First-principles data

Boltzmann equation in r2SCAN predicts that the lanthanum gallium telluride La3GaTe2 in Fddd, orthorhombic (remark: without scattering by electrons; metallic, and in good metals electrons carry most of the heat; the lattice part leaves out scattering by electrons, so may be too high) has an anisotropy factor κ_lat(max)/κ_lat(min) at T = 300 K from the BTE with the r2SCAN meta-GGA of 1.23, a lowest directional κ_L at 300 K (r2SCAN, phonon BTE) of 7.47 W m-1 K-1 and a κ_l,avg at T = 300 K (r²SCAN) of 8.48 W m-1 K-1.
Boltzmann equation in r2SCAN+rVV10 gives Mg5Te4S in I-4m2, tetragonal an anisotropy factor κ_lat(max)/κ_lat(min) at T = 300 K from the BTE with the r2SCAN meta-GGA of 1.54, a lowest directional κ_L at 300 K (r2SCAN, phonon BTE) of 5.59 W m-1 K-1, a mean phonon Γ/ω (r2SCAN+vdW, 300 K) of 0.9 % and an average lattice thermal conductivity at 300 K from the Boltzmann transport equation with r2SCAN of 7.62 W m-1 K-1.
Boltzmann equation in r2SCAN+rVV10 predicts that the barium cadmium phosphide Ba3Cd2P4 in C2/m, monoclinic (remark: without scattering by electrons) has an anisotropy factor κ_lat(max)/κ_lat(min) at T = 300 K from the BTE with the r2SCAN meta-GGA of 1.50, a lowest directional κ_L at 300 K (r2SCAN, phonon BTE) of 1.97 W m-1 K-1 and an average lattice thermal conductivity at 300 K from the Boltzmann transport equation with r2SCAN of 2.40 W m-1 K-1.
Boltzmann equation in r2SCAN predicts that stannite-type Cu2CdSiTe4 has an anisotropy factor κ_lat(max)/κ_lat(min) at T = 300 K from the BTE with the r2SCAN meta-GGA of 1.28, a lowest directional κ_L at 300 K (r2SCAN, phonon BTE) of 4.12 W m-1 K-1, an average relative linewidth ⟨Γ/ω⟩ at 300 K from the r2SCAN phonon Boltzmann equation of 1.51 % and an average lattice thermal conductivity at 300 K from the Boltzmann transport equation with r2SCAN of 4.90 W m-1 K-1.
Boltzmann equation in r2SCAN gives Y2CTe in P6_3/mmc, hexagonal (remark: without scattering by electrons; metallic, and in good metals electrons carry most of the heat; the lattice part leaves out scattering by electrons, so may be too high) an anisotropy factor κ_lat(max)/κ_lat(min) at T = 300 K from the BTE with the r2SCAN meta-GGA of 1.14, a lowest directional κ_L at 300 K (r2SCAN, phonon BTE) of 5.31 W m-1 K-1 and a κ_l,avg at T = 300 K (r²SCAN) of 5.55 W m-1 K-1.